Calculated properties

Calculations on trigonal MgRaPH (space group P3m1) with r2SCAN yield an electron mass (in the ab plane) of 0.37 m_e and an electron mass (along c) of 0.63 m_e.

With r²SCAN+U, we obtain for tetragonal AlCoMg₁₄O₁₆ (space group P4/mmm) an electron mass (in the ab plane) of 0.37 m_e and an electron mass (along c) of 0.36 m_e.

With r²SCAN+rVV10, we obtain for orthorhombic Ag₂TmErTe₄ (space group Cmm2) an electron mass (along c) of 0.28 m_e, an electron mass (along b) of 0.76 m_e and an electron mass (along a) of 1.1 m_e.

With r²SCAN+U, we obtain for trigonal CoCdTeO₆ (space group P3̄1c) an electron mass (in the ab plane) of 4.3 m_e.